Computed values

rhombohedral NiPbC2O6 (space group R-3m, #166) (at 5 GPa) was studied in GGA-PBEsol, where its volume equals 11 Å³/atom.

a-Hf–Zr–La–O–N (31.3 at.% Hf, 3.8 at.% Zr, 3.1 at.% La, 35.9 at.% O and 26 at.% N) was studied in r2SCAN+rVV10 (remark: a learned potential made the glass), where its mean Born charge (Hf) equals 4.84 e, its mean Born charge (La) equals 4.47 e, its mean Born charge (N) equals -3.34 e, its mean Born charge (O) equals -2.73 e and its mean Born charge (Zr) equals 4.98 e.